With r2SCAN+rVV10 with HSE06 band edges, we obtain for Ruddlesden-Popper Ca₃Ti₂O₇ (100) grown on tetragonal Sr₂ZnN₂ (001) a valence offset (film less substrate) of -2.23 eV and a conduction offset (film less substrate) of 0.18 eV.
Calculations on SrZrNi10 (space group Pmmm) with r2SCAN yield a field gradient Vzz (Sr) of 5.02 ×10²¹ V/m², a field gradient's asymmetry (Sr) of 0.18, a quadrupole coupling size (Sr) of 37.0 MHz, a highest NQR line (Sr) of 6.16 MHz, a field gradient Vzz (Zr) of 9.11 ×10²¹ V/m² and a field gradient's asymmetry (Zr) of 0.20.
Calculations on tetragonal GaHfIr₄Zn₂ (space group P4/mmm) with r2SCAN yield a plasma frequency of 5.01 eV, a rms Fermi velocity of 9.27 ×10⁵ m/s, a resistivity times mean free path of 18.5 ×10⁻¹⁶ Ω m², a lowest plasma frequency of 4.81 eV, a highest plasma frequency of 5.37 eV and a resistivity times mean free path along best axis of 16.5 ×10⁻¹⁶ Ω m².
With r2SCAN+rVV10, we obtain for monoclinic C₁₆H₁₆N₂O₂S₂ (space group C2/c) an energy above hull of 189 meV/atom, a cohesive energy of 4.92 eV/atom and a density of 1.45 g/cm³.